{"formula": "BaNi2V2O8", "sg": "R-3", "case": "(01-15) surface, ending in O over 2 O, from the bulk band edges", "xc": "r2SCAN+U", "surface electron affinity χ [eV]": 4.22}
{"formula": "Ba3 Cu2 O5(112) slab", "sg": "Immm", "case": "half a layer of BaO termination above Cu, from the bulk band edges", "xc": "HSE", "surface electron affinity χ [eV]": 2.25}
{"formula": "rock salt baria(210) slab", "case": "half a layer of BaO termination above BaO, from the bulk band edges", "xc": "r²SCAN", "surface electron affinity χ [eV]": 0.73, "observed": "BaO (Fm-3m): surface electron affinity 1.3 eV"}
{"formula": "As1 Cs1 Zn1(11-20) slab", "sg": "P-6m2", "case": "thickness t = 6.3 Å", "xc": "vdW-DF3-opt1", "surface electron affinity χ [eV]": 2.64}
{"formula": "Ba2 Ca1 S4 Sn1(111) slab", "sg": "P2/m", "case": "Ba2 Ca1 S4 Sn1 termination above Ba2 Ca1 S4 Sn1, from the bulk band edges", "xc": "r2SCAN+rVV10", "surface electron affinity χ [eV]": 2.12}
{"formula": "Bi3 In1 Mo2 O12(100) slab", "sg": "C2/c", "case": "O termination above O and Mo, from the bulk band edges", "xc": "HSE", "surface electron affinity χ [eV]": 3.69}
{"formula": "Ba1 Cr1 F4(001) slab", "sg": "I4/mcm", "case": "half a layer of Cr termination above 2 F, from the bulk band edges", "xc": "HSE", "surface electron affinity χ [eV]": 2.16}
{"formula": "Cu2 In1 La1 O4(11-20) slab", "sg": "P-3m1", "case": "thickness t = 5.4 Å", "xc": "r2SCAN+rVV10", "surface electron affinity χ [eV]": 3.39}